Computed values

crystal; space group; functional; result
tetragonal double perovskite barium holmium tantalate; -; r²SCAN; "cell volume 299.8 Å³; number of formula units Z 2"
ScCrF5; Imma; r2SCAN+U; "unit cell volume 499.8 Å³; number of atoms in the cell 28; volume per atom 17.85 Å³"
Na₂CaMgBr₆; R3; PET-MAD-S 1.6 (machine-learned potential); "unit cell volume (hexagonal axes) 871.5 Å³; number of atoms in the cell 30"
SnPbSeTe; C2; r²SCAN; unit cell volume (16 atoms) 509.9 Å³
Li₈La₄TiNb₇O₂₈; Pm; r²SCAN; conventional cell volume (Z = 1) 565.4 Å³
Ba₃Ca₂As₂Te₂; R3̄m; r2SCAN+rVV10; unit cell volume (hexagonal axes, Z = 3) 1004 Å³
Pd₄Ag₃Zn; R3̄m; GGA-PBEsol; "conventional cell volume (hexagonal axes) 362.6 Å³; number of formula units Z 3"
ScHfSi₂; Amm2; r²SCAN; cell volume (8 atoms) 139.2 Å³